Simulation summary

monoclinic B1 N1 Se1 (P2_1, monoclinic) by r2SCAN+rVV10 → volume of the conventional unit cell (Z = 12) 559.1 Å³, volume per atom 15.53 Å³
monoclinic Cl5 H1 Si2 (P2_1/c, monoclinic) by rVV10 → volume of the conventional unit cell (32 atoms) 812.5 Å³, volume per atom 25.39 Å³
monoclinic O3 Pb2 (P2_1/c, monoclinic) by r2SCAN+rVV10 → volume of the conventional unit cell (Z = 4) 306.7 Å³
orthorhombic Co1 Mo3 Ru4 (Cmm2, orthorhombic) by OFR2 → volume of the conventional unit cell (16 atoms) 221.3 Å³